First-principles data

We ran DFT-r2SCAN on Bi2(SO4)3 (R-3c, rhombohedral) and found that its m*_DOS (electrons) is 0.70 m0, its conduction-band effective DOS at room temperature is 1.5e+19 cm^-3, its energy separation to the next conduction band is 0.35 eV, its m_h is 1.6 m0, its valence band DOS mass is 1.6 m0 and its N_V (300 K) is 5e+19 cm^-3.
We ran DFT-r2SCAN on Cs3NpF6 (C2/m, monoclinic) and found that its m*_DOS (electrons) is 0.32 m0, its conduction-band effective DOS at room temperature is 4.6e+18 cm^-3, its E(next same-spin CB) − E(lowest CB) is 0.65 eV, its energy offset to the CBM of the other spin channel is 0.09 eV, its valence band DOS mass is 22 m0 and its N_V (300 K) is 2.5e+21 cm^-3.
When ZnFe2O4 (P3m1, trigonal) is calculated with r2SCAN+U, the m*_DOS (electrons) is 3.2 m0, the conduction-band effective DOS at room temperature is 1.4e+20 cm^-3, the E(next same-spin CB) − E(lowest CB) is 0.00 eV, the energy offset to the CBM of the other spin channel is 0.10 eV, the m_h is 6.2 m0 and the valence band DOS mass is 9.6 m0.
We ran DFT-r2SCAN on Ra2SrSc2O6 (I4/mmm, tetragonal) and found that its m*_DOS (electrons) is 2.5 m0, its conduction-band effective DOS at room temperature is 9.8e+19 cm^-3, its energy separation to the next conduction band is 1.28 eV, its m_h is 1.5 m0, its valence band DOS mass is 2.5 m0 and its N_V (300 K) is 9.7e+19 cm^-3.
We ran r2SCAN+rVV10 on Cs2AgScCl6 (Fm-3m, cubic) and found that its m*_DOS (electrons) is 24 m0, its conduction-band effective DOS at room temperature is 2.9e+21 cm^-3, its energy separation to the next conduction band is 0.00 eV, its m_h is 1.2 m0, its valence band DOS mass is 9.0 m0 and its N_V (300 K) is 6.8e+20 cm^-3.
We ran DFT-r2SCAN on Rb2AsF5 (Cmcm, orthorhombic) and found that its m*_DOS (electrons) is 2.4 m0, its conduction-band effective DOS at room temperature is 9.5e+19 cm^-3, its energy separation to the next conduction band is 0.02 eV, its m_h is 19 m0, its valence band DOS mass is 23 m0 and its N_V (300 K) is 2.8e+21 cm^-3.
When C20H14O10Zn (P-1) is calculated with r2SCAN+rVV10, the m*_DOS (electrons) is 7.2 m0, the conduction-band effective DOS at room temperature is 4.9e+20 cm^-3, the energy separation to the next conduction band is 0.32 eV, the m_h is 8.4 m0, the valence band DOS mass is 11 m0 and the N_V (300 K) is 9.8e+20 cm^-3.
We ran r2SCAN+rVV10 on CsVSeS2 (P-1, triclinic) and found that its m*_DOS (electrons) is 7.7 m0, its conduction-band effective DOS at room temperature is 5.4e+20 cm^-3, its E(next same-spin CB) − E(lowest CB) is 0.04 eV, its m_h is 2.1 m0, its valence band DOS mass is 4.4 m0 and its N_V (300 K) is 2.3e+20 cm^-3.